Cs5NaSe3 (P-62m, No. 189) by PET-MAD-S 1.6 (machine-learned potential) → unit cell volume (9 atoms) 407.9 Å³
Hf2ZrO6 (Pmn21) by DFT (r2SCAN) → unit cell volume (Z = 2) 202.1 Å³
ordered Hf0.5Ti0.5O2 (R-3m, No. 166) by DFT-PBEsol → unit cell volume (hexagonal axes) 176.9 Å³, number of atoms in the cell 18
CaCuB (P-6m2, No. 187) by PET-OMat-S (machine-learned potential) → unit cell volume 48.26 Å³, number of atoms in the cell 3
TiSiO4 (Pmma, No. 51) by DFT (r2SCAN) → unit cell volume (Z = 2) 244.6 Å³
Al2PAs (C2, No. 5) by GFN1-xTB (tight binding) → unit cell volume 515.0 Å³, number of formula units Z 6
CaMnReO8 (Cm, No. 8) by r2SCAN+rVV10 → unit cell volume 322.8 Å³, number of formula units Z 2, volume per atom 14.67 Å³
La6AlCrO2 (Fm-3m, No. 225) by DFT-PBEsol (remark: doubtful: two programs disagree under PBEsol) → unit cell volume 981.7 Å³, number of formula units Z 4
Sr2Zn3Ga4Ge (P-4m2, No. 115) by DFT (r2SCAN) → unit cell volume 204.0 Å³, number of formula units Z 1, volume per atom 20.40 Å³
SrZnSb3 (P21/m, No. 11) by DFT (r2SCAN) → unit cell volume (80 atoms) 2303 Å³
Li2AgBr3 (P-3m1) by DFT (r2SCAN) → unit cell volume 131.9 Å³, number of formula units Z 1, volume per atom 21.99 Å³
Nb3Te (Pm-3n, No. 223) by DFT (r2SCAN) → unit cell volume 146.3 Å³, number of formula units Z 2, volume per atom 18.29 Å³
Mg2AsBiO6 (R3, No. 146) by DFT-PBEsol → unit cell volume (hexagonal axes) 342.0 Å³, number of atoms in the cell 30
Nb2Ga3 (P-1, No. 2) by DFT-PBEsol (remark: doubtful: it relaxed to a cell whose proportions differ from the given one's by over 8%) → unit cell volume 80.82 Å³, number of formula units Z 1
SBr4 (I-43m, No. 217) by r2SCAN+rVV10 → unit cell volume 1176 Å³, number of formula units Z 8, volume per atom 29.39 Å³
Pd2Ga (P-1, No. 2) by DFT-PBEsol → unit cell volume 86.49 Å³, number of formula units Z 2